Within r2SCAN meta-GGA, orthorhombic Cs2ZnTi2O6 (space group C222_1) is found to have a conventional cell volume (44 atoms) of 818.8 Å³.
Within rev-vdW-DF2, monoclinic Au2CaSiSe2Te2 (space group C2) (remark: doubtful: the cell's symmetry or starting geometry may have kept it from a lower structure) is found to have a volume of the conventional unit cell of 429.5 Å³ and a number of atoms in the cell of 16.
Within PET-OMat-S (machine-learned potential), tetragonal Sr2TiSnO6 (space group I4/m) is found to have a cell volume of 259.9 Å³ and a number of formula units Z of 2.
orthorhombic Cs2LiVS4 (space group Fddd) was studied in MACE-MPA-0 (machine-learned potential), where its cell volume (Z = 8) equals 2111 Å³.
Within PET-MAD-S 1.6 (machine-learned potential), orthorhombic Ti2WGe6 (space group C222) is found to have a unit cell volume (Z = 2) of 277.2 Å³ and a volume per atom of 15.40 Å³.
Within r2SCAN+rVV10, rhombohedral Ho3ScS6 (space group R3) is found to have a volume of the unit cell (hexagonal axes, 30 atoms) of 710.4 Å³.
tetragonal Rb2Sn4TeBr8 (space group I4/m) was studied in HSEsol, where its cell volume V (30 atoms) equals 1088 Å³.
8H-SiC was studied in MACE-MPA-0+D3(BJ) (machine-learned potential), where its conventional cell volume equals 165.5 Å³, its number of formula units Z equals 8 and its volume per atom equals 10.34 Å³.
Within GGA-PBE, HgSbSe2 (space group R-3m) is found to have a unit-cell volume (hexagonal axes) of 318.3 Å³ and a number of formula units Z of 3.
orthorhombic ZrSiO4 (space group Pmn2_1) was studied in HSE06 hybrid DFT, where its volume of the unit cell (Z = 2) equals 132.2 Å³ and its volume per atom equals 11.02 Å³.
rhombohedral Au2SnGeBr6 (space group R-3) was studied in GGA-PBEsol, where its conventional cell volume (hexagonal axes) equals 888.8 Å³, its number of formula units Z equals 3 and its volume per atom equals 29.63 Å³.
tetragonal Ba3AlO5 (space group I4/mcm) was studied in r2SCAN meta-GGA, where its unit-cell volume equals 609.5 Å³ and its number of formula units Z equals 4.
InSbSe2 (space group I4/mcm) was studied in DFT-LDA, where its unit cell volume equals 397.9 Å³ and its number of formula units Z equals 4.
Mo3TlTe3 (space group P63/m) was studied in GGA-PBEsol, where its volume of the conventional unit cell (14 atoms) equals 350.7 Å³.
orthorhombic ZnGaNO (space group Pmc2_1) was studied in HSE06 hybrid DFT, where its unit cell volume equals 93.90 Å³, its number of formula units Z equals 2 and its volume per atom equals 11.74 Å³.
V4P2O (space group P-6m2) was studied in GGA-PBEsol, where its unit cell volume (Z = 1) equals 89.70 Å³.